We ran r²SCAN on the (001) surface plane of MnFeCuGe2 [Pmma] (outermost layer 2 Cu, subsurface Fe) and found that its work function is 4.63 eV.

We ran PET-OMat-S (machine-learned potential) on Sr2Au3Si [R-3m] and found that its bulk modulus is 58 GPa.

We ran r²SCAN on K2Mn2US6 [C2/m] and found that its magnetic moment is 0.91 μB per atom.

We ran r²SCAN on hexagonal BiPO4 [P3_121] and found that its nearest neighbours (P–O) is 1.54 Å and its nearest neighbours (Bi–O) is 2.22 Å.

When CsRb2K3F6 [C2/m] is calculated with r²SCAN, the electrons per atom (filled shells, Cs 5p) is 5.9, the band centre from the valence band top (filled shells, Cs 5p) is -5.16 eV, the electrons per atom (filled shells, Rb 4p) is 6.0, the band centre from the valence band top (filled shells, Rb 4p) is -7.59 eV, the electrons per atom (filled shells, K 3p) is 6.0 and the band centre from the valence band top (filled shells, K 3p) is -9.94 eV.

We ran r2SCAN with HSE06 band edges on Nb on U's site in Li4UO5 [I4/m] and found that its transition level above valence band (0/-1) is 1.15 eV and its transition level below conduction band (0/-1) is 2.88 eV.

When an Al interstitial in monoclinic AlNbO4 [C2/m] (growth conditions giving the lowest defect formation energy) is calculated with r2SCAN with HSE06 band edges (remark: further charges may be stable), the formation energy with Fermi level at valence band top (charge +3) is -5.88 eV, the formation energy with Fermi level at valence band top (charge +2) is -2.34 eV, the formation energy with Fermi level at valence band top (charge +1) is 1.09 eV and the formation energy with Fermi level at valence band top (charge 0) is 4.81 eV.

We ran r2SCAN shifted to the HSE06 gap on SrAgZn2F8 [I-4] and found that its refractive index at 589 nm (across c) is 1.83 and its refractive index at 589 nm (along c) is 1.71.

When KTlZn2Cl8 [C2/m] is calculated with HSE, the computed least direct gap is 2.83 eV, the computed band gap with spin-orbit coupling is 2.79 eV and the computed least direct gap with spin-orbit coupling is 2.82 eV.

We ran r²SCAN on CaPd4Ga8 [I4/mmm] and found that its formation energy is -0.52 eV per atom.

We ran r²SCAN on Ca2Tl8Pb [P4/mmm] and found that its computed band gap is 0.00 eV.

When SnH5C2PO3 [Cc] is calculated with r2SCAN+rVV10 and r2SCAN (remark: signs depend on the cell's orientation), the piezoelectric stress coefficient (e31) is -0.29 C/m², the piezoelectric stress coefficient (e32) is 0.00 C/m², the piezoelectric stress coefficient (e33) is -0.42 C/m² and the piezoelectric stress coefficient (e35) is 0.00 C/m².

When BiCuW2O8 [P2/c] is calculated with HSEsol, the formation energy is -1.76 eV per atom.

When Ca7PbMg24O32 [Fmmm] is calculated with r2SCAN0, the volume is 10.4 Å³ per atom.

When Mg3Au2Al7 [R-3m] is calculated with r²SCAN, the width of hyperbolic range is 0.00 eV and the mean interband ε2 from 800 to 2500 nm is 66.

When amorphous Hf0.6La0.4O1.377N0.282 is calculated with r2SCAN+rVV10 (remark: a learned potential made the glass), the Cahill-Pohl minimum thermal conductivity at 300 K is 0.79 W/(m K), the Cahill-Pohl minimum thermal conductivity at high temperature is 0.86 W/(m K), the longitudinal speed of sound is 4.54 km/s and the transverse speed of sound is 2.29 km/s.